Simulation summary

compound; symmetry; theory; result
cubic Co5AuS8; F-43m; r²SCAN; "average QTAIM atomic volume of Au 21.9 Å3; average QTAIM atomic volume of Co 9.9 Å3; average QTAIM atomic volume of S 18.4 Å3"
CrFeIr; P-6m2; r²SCAN; "average QTAIM atomic volume of Cr 9.9 Å3; average QTAIM atomic volume of Fe 10.7 Å3; average QTAIM atomic volume of Ir 18.4 Å3"
monoclinic Ba2CuMo2F14; C2/c; r2SCAN+U; "average QTAIM atomic volume of Ba 23.9 Å3; average QTAIM atomic volume of Cu 9.9 Å3; average QTAIM atomic volume of Mo 10.6 Å3; average QTAIM atomic volume of F 14.6 Å3"
MgIn2Se2S2; R-3m; r2SCAN+rVV10; "average QTAIM atomic volume of Mg 6.0 Å3; average QTAIM atomic volume of In 20.0 Å3; average QTAIM atomic volume of Se 34.4 Å3; average QTAIM atomic volume of S 32.0 Å3"
rhombohedral Ca2LaMg2In2; R-3m; r²SCAN; "average QTAIM atomic volume of Ca 18.8 Å3; average QTAIM atomic volume of La 27.9 Å3; average QTAIM atomic volume of Mg 12.4 Å3; average QTAIM atomic volume of In 59.1 Å3"
CsIn2Bi2; I4/mmm; r2SCAN+rVV10; "average QTAIM atomic volume of Cs 41.5 Å3; average QTAIM atomic volume of In 29.3 Å3; average QTAIM atomic volume of Bi 44.9 Å3"
orthorhombic Ba2InAsSe5; Cmc2_1; r2SCAN+rVV10; "average QTAIM atomic volume of Ba 26.8 Å3; average QTAIM atomic volume of In 19.8 Å3; average QTAIM atomic volume of As 19.2 Å3; average QTAIM atomic volume of Se 33.5 Å3"
monoclinic Ca2ScCrO6; P2_1/c; r2SCAN+U; "average QTAIM atomic volume of Ca 11.4 Å3; average QTAIM atomic volume of Sc 8.1 Å3; average QTAIM atomic volume of Cr 6.2 Å3; average QTAIM atomic volume of O 12.7 Å3"
monoclinic Na2Cu2US4; C2/m; r²SCAN; "average QTAIM atomic volume of Na 9.9 Å3; average QTAIM atomic volume of Cu 12.9 Å3; average QTAIM atomic volume of U 19.0 Å3; average QTAIM atomic volume of S 28.9 Å3"
Cs2Zn2O3; C2/m; r²SCAN; "average QTAIM atomic volume of Cs 31.0 Å3; average QTAIM atomic volume of Zn 11.1 Å3; average QTAIM atomic volume of O 15.4 Å3"